Computed values

SnSi3C4 (space group Amm2)
functional: GGA-PBE
cell volume V: 190.4 Å³
number of formula units Z: 2

orthorhombic SnGe2SiO8 (space group Cmm2)
functional: r2SCAN+rVV10
cell volume V: 228.3 Å³
number of formula units Z: 2
volume per atom: 9.513 Å³

tetragonal BaSe2S (space group P-421m)
functional: r²SCAN
unit cell volume: 225.4 Å³
number of atoms in the cell: 8

monoclinic Ga2PSb (space group Cm)
functional: r2SCAN+rVV10
unit cell volume: 575.0 Å³
number of atoms in the cell: 24

monoclinic Sc6NiRu2Ir3 (space group C2/m)
functional: GGA-PBEsol
remark: doubtful: it relaxed to a cell whose proportions differ from the given one's by over 8%
volume of the unit cell: 382.3 Å³
number of formula units Z: 2

PbSiO4 (space group I41md)
functional: r²SCAN
conventional cell volume (Z = 4): 262.0 Å³
volume per atom: 10.92 Å³

tetragonal V2Al3 (space group P4/m)
functional: r²SCAN
unit cell volume (Z = 2): 142.5 Å³

trigonal In2Zr6C3S6 (space group P-31m)
functional: r²SCAN
volume of the unit cell: 326.1 Å³
number of atoms in the cell: 17

rocksalt HfC
functional: GGA-PBEsol
cell volume (Z = 4): 98.39 Å³

BaBiSbO6 (space group P312)
functional: r2SCAN+D3(BJ)-ATM
cell volume (Z = 1): 148.5 Å³

GeO (space group P63mc)
functional: r2SCAN+rVV10
unit-cell volume (Z = 4): 124.8 Å³

tetragonal CaAl2ZrO6 (space group P4/mmm)
functional: PW91
volume of the unit cell: 100.2 Å³
number of formula units Z: 1

tetragonal Mg3ZnO4 (space group P4/mmm)
functional: GGA-PBE
unit cell volume: 79.04 Å³
number of atoms in the cell: 8

tetragonal Ni4Cu3Zn (space group I4/mmm)
functional: r²SCAN
unit cell volume: 176.7 Å³
number of atoms in the cell: 16

monoclinic TlCr2F6 (space group C2)
functional: r2SCAN+U
unit cell volume (36 atoms): 623.9 Å³

orthorhombic MoWPd4 (space group Pmmn)
functional: EAM (force field)
unit cell volume (12 atoms): 191.6 Å³